Calculated properties

Crystal & Space group & System & Method & Remark & Result \\
\hline
EuUI6 & C2/c & - & r²SCAN+rVV10 & - & hull distance 0.0 meV/atom; E_coh per atom 3.52 eV/atom; density ρ 5.30 g/cm^3; DFT+SOC formation energy -1.367 eV/atom \\
CsCl-type SrTe & Pm-3m & (221) surface & r²SCAN+rVV10 & perhaps lowered by a distortion & γ_surf 0.51 J m⁻² \\
PdSiSeS2 & C2/m & - & r²SCAN+rVV10 & - & shortest Si–S bond length 2.12 Å; shortest Si–Se bond length 2.29 Å; shortest Pd–S bond length 2.34 Å \\
orthorhombic ZrCo6Zn5 & Cmmm, #65 & - & r²SCAN & - & mean atomic volume 12.7 Å^3/atom \\
monoclinic KGdGeSe4 & P21, #4 & - & r²SCAN+rVV10 & - & electron m* (∥ b) 0.51 mₑ; electron mass 3° off the a-axis 2.5 mₑ; conduction-band effective mass at 3° from the normal to the (001) plane 18 mₑ \\
orthorhombic Ba2RhPt & Amm2, #38 & - & r²SCAN & - & real permittivity ε′ at 633 nm 5.3; optical dielectric constant (imaginary part, 633 nm) 14 \\
monoclinic Ag2In2Se3S & C2, #5 & - & r²SCAN+rVV10 & - & average on-site harmonic force constant for silver 50 N/m; average on-site harmonic force constant for indium 143 N/m; average on-site harmonic force constant for selenium 120 N/m; average on-site harmonic force constant for sulfur 131 N/m \\
SrO (100) on a CuGaS2 (110) substrate & - & - & r²SCAN+rVV10 & - & W_sep 0.800 J m⁻²; closest atomic contact across the interface 1.90 Å; interface dipole barrier -3.14 eV \\
triclinic BaCu2F8 & P-1, #2 & - & r²SCAN & - & electron effective mass for density of states calculations 8.3 mₑ; effective conduction band density of states (300 K) 6e+20 cm⁻³; separation between the lowest conduction band and the next one of the same spin 0.05 eV; effective mass (holes) 5.2 mₑ; hole DOS effective mass 6.1 mₑ; effective density of states for holes at T = 300 K 3.8e+20 cm⁻³ \\
Pnma PtSi(011) on P-3m1 CaMg2Sb2(10-11) & - & - & r²SCAN+rVV10 with HSE06 band edges & this method failed a lab check: a barrier's change between two metals on one substrate & electron Schottky barrier 0.66 eV; hole Schottky barrier 0.52 eV \\
orthorhombic Zr3N & Cmme, #67 & - & r²SCAN & - & number of electrons outside the atoms per formula unit 0.11 \\
hexagonal SrPtAl9 & P63/mmc, #194 & - & r²SCAN & - & width of the energy range where the principal components of Re ε differ in sign 0.00 eV; average interband ε₂ between 800 and 2500 nm 55 \\